{"formula": "alpha-aluminium oxide", "case": "complex of a substitutional C impurity at the Al site and a substitutional N impurity at the O site", "xc": "HSE", "remark": "C_Al–N_O(-6) can rearrange into a lower defect; C_Al–N_O(-6) has rearranged away from the named sites; some electrons of C_Al–N_O(-6) may be the host's own; C_Al–N_O(-6) may not be converged; the host may rearrange around C_Al–N_O(-6); the host may rearrange around C_Al(-3)", "Eb (C_Al^3- + N_O^- + 2 e⁻ → (C_Al-N_O)^6-, energy released on pairing) [eV]": -0.06}